Compound; Space group; Method; Result
Ca2OsO6; P-3; DFT (LDA); "cell volume 99.73 Å³; number of formula units Z 1; volume per atom 11.08 Å³"
TiRu5Al4; P4/mmm; DFT (r2SCAN); "unit-cell volume 135.3 Å³; number of atoms in the cell 10"
CsTl2F3; P2_1/m; r²SCAN+rVV10; "cell volume 283.3 Å³; number of atoms in the cell 12"
CdI2-type SiS2; -; rVV10; cell volume V (Z = 1) 55.98 Å³
InTe3; Cmcm; r²SCAN+rVV10; "volume of the conventional unit cell 491.4 Å³; number of formula units Z 4"
HfOs; Pm-3m; DFT-PBE; "cell volume V 34.66 Å³; number of formula units Z 1"
Cr2MoO9; P4/mmm; DFT (LDA); "cell volume V (12 atoms) 144.1 Å³; volume per atom 12.01 Å³"
CaY2P; R-3m; DFT-PBEsol; "unit-cell volume (hexagonal axes, Z = 3) 366.0 Å³; volume per atom 30.50 Å³"
CClF3; Cmc21; r²SCAN+D3(BJ); "unit cell volume 320.1 Å³; number of atoms in the cell 20"
NaN3; P6_3/mmc; r²SCAN+rVV10; conventional cell volume (8 atoms) 110.7 Å³
GaCl2F; P-1; r²SCAN+rVV10; volume of the conventional unit cell (Z = 4) 330.1 Å³
SrCu2; I4_1/amd; DFT-PBEsol; cell volume (12 atoms) 255.6 Å³
BiSbV2O8; P2; PET-MAD-S 1.6 (machine-learned potential); "unit cell volume 189.0 Å³; number of atoms in the cell 12"
BaGa2As2; P21/c; DFT-PBE; unit cell volume (20 atoms) 537.2 Å³
InGaSTe; R3m; HSE06+D3; "unit cell volume (hexagonal axes) 347.5 Å³; number of atoms in the cell 12"
CaCd2P2; P-3m1; DFT-PBEsol; "volume of the conventional unit cell 108.4 Å³; number of formula units Z 1; volume per atom 21.69 Å³"
LaVFeB6; Imm2; DFT (r2SCAN); "unit cell volume (18 atoms) 175.0 Å³; volume per atom 9.720 Å³"
Ta4As3P5; P1; DFT (LDA); "unit cell volume 192.9 Å³; number of formula units Z 1; volume per atom 16.08 Å³"
2H-CuScO2; P6_3/mmc; DFT (LDA); "conventional cell volume (8 atoms) 97.53 Å³; volume per atom 12.19 Å³"
TlNaCu2Se2; P-3m1; DFT-PBEsol; unit cell volume (6 atoms) 127.6 Å³
Ti2Ru3AgAl2; I-4m2; DFT-PBEsol; "cell volume V 226.1 Å³; number of atoms in the cell 16"
Ti8C5; R-3m; DFT (r2SCAN); "cell volume (hexagonal axes) 482.0 Å³; number of atoms in the cell 39; volume per atom 12.36 Å³"
double perovskite Ca2InNbO6; -; B3LYP; "unit cell volume 255.0 Å³; number of atoms in the cell 20"
Tl3InS4; I422; DFT (r2SCAN); unit cell volume (16 atoms) 423.3 Å³
thortveitite-type Zn2P2O7; -; CHGNet 0.3.0 (machine-learned potential); "conventional cell volume 245.5 Å³; number of atoms in the cell 22"
L12 TaCo3; -; DFT-PBEsol; unit cell volume (Z = 1) 46.18 Å³
Nb2GaC; R3m; vdW-DF2; unit cell volume (hexagonal axes, Z = 3) 185.4 Å³
KMnMo2O8; P-1; r²SCAN+U; unit cell volume (12 atoms) 196.3 Å³
Ti2Fe2Ru2AlSiH; Pmmm; DFT (r2SCAN); "conventional cell volume (Z = 1) 105.1 Å³; volume per atom 11.68 Å³"
Mg5InGa6Al3Te20; C2; DFT (r2SCAN); unit-cell volume (70 atoms) 2305 Å³
BaRuSi; P4/nmm; DFT (r2SCAN); "cell volume 179.0 Å³; number of atoms in the cell 6"
LiMo3Re3Te8; R3; r²SCAN+rVV10; volume of the unit cell (hexagonal axes, Z = 3) 1091 Å³